Calculated properties

CdK$_2$GeSe$_4$ in No. 121 by HSE06 hybrid DFT -> unit cell volume (16 atoms) 453.4 Å³
titanium hafnium aluminum carbide TiHf$_4$AlC$_2$ in No. 187 by r2SCAN meta-GGA -> unit cell volume 133.4 Å³, number of atoms in the cell 8
Rh-Au-Cu compound RhAu$_3$Cu$_4$ in No. 12 by r2SCAN meta-GGA -> unit cell volume 224.2 Å³, number of atoms in the cell 16
Fe6Si in R-3m by r2SCAN meta-GGA -> unit cell volume (hexagonal axes) 241.1 Å³, number of formula units Z 3, volume per atom 11.48 Å³
Sr$_3$O$_2$Cl$_2$ in No. 12 by r2SCAN+rVV10 -> unit cell volume 338.4 Å³, number of formula units Z 2
B$_7$NAs$_6$ in No. 119 by r2SCAN meta-GGA -> unit cell volume (Z = 2) 349.8 Å³, volume per atom 12.49 Å³
skutterudite Ru$_4$CeP$_{12}$ by MS2 -> unit cell volume 518.5 Å³, number of formula units Z 2
Y-Fe-Al compound YFe$_4$Al$_8$ in No. 139 by r2SCAN meta-GGA -> unit cell volume (26 atoms) 379.9 Å³
Fe-Co-Zn compound FeCoZn in No. 107 by r2SCAN meta-GGA -> unit cell volume (6 atoms) 72.54 Å³, volume per atom 12.09 Å³
CdSiN2 in R3m by MACE-MPA-0+D3(BJ) (machine-learned potential) -> unit cell volume (hexagonal axes) 146.8 Å³, number of atoms in the cell 12, volume per atom 12.24 Å³
magnesium mercury selenide MgHgSe$_2$ in No. 31 by r2SCAN+rVV10 -> unit cell volume 219.4 Å³, number of formula units Z 2
Sc2CuO4 in I4/mmm by MACE-MPA-0 (machine-learned potential) -> unit cell volume 152.9 Å³, number of formula units Z 2
actinium iridium hydride AcIrH$_3$ in No. 221 by r2SCAN meta-GGA -> unit cell volume 59.30 Å³, number of atoms in the cell 5
calcium iron osmium oxide Ca$_2$FeOsO$_6$ in No. 14 by r2SCAN+U -> unit cell volume (80 atoms) 918.4 Å³
scandium tantalum palladium germanide ScTaPd$_2$Ge$_2$ in No. 160 by DFT (PBE) -> unit cell volume (hexagonal axes) 336.7 Å³, number of formula units Z 3, volume per atom 18.71 Å³
InGaAl2O6 in R3 by DFT (PBE) -> unit cell volume (hexagonal axes) 303.9 Å³, number of formula units Z 3, volume per atom 10.13 Å³